Calculated properties

ordered Ba$_{0.2}$Sr$_{0.8}$O (10$\bar{1}$4) [R$\bar{3}$m]
functional: HSE06, as a correction to r²SCAN+rVV10
surface ionization potential from the HSE06 hybrid functional: 3.19 eV
surface HSE06 electron affinity: -1.19 eV

ordered ZnSiAs$_{0.5}$P$_{1.5}$ (11$\bar{1}$) [C2]
functional: HSE06, as a correction to r²SCAN+rVV10
remark: about 0.5 eV less on a face of like energy
surface ionization potential from the HSE06 hybrid functional: 5.74 eV
surface HSE06 electron affinity: 3.87 eV

Cu2ZnSiSe2S2 [P1], (-111) surface
functional: HSE06, as a correction to r²SCAN+rVV10
remark: from the mean of two faces 0.7 eV apart; a learned potential puts a cut that couldn't be used 0.14 J/m² lower
surface ionization potential from the HSE06 hybrid functional: 6.59 eV
E$_{vac}$ − E$_{CBM}$ (HSE06, most stable face): 4.15 eV

FO$_3$SeY (011) [P2$_1$/c]
functional: HSE06, as a correction to r²SCAN+rVV10
remark: about 0.8 eV more on a face of like energy
surface ionization potential from the HSE06 hybrid functional: 8.00 eV
E$_{vac}$ − E$_{CBM}$ (HSE06, most stable face): 2.19 eV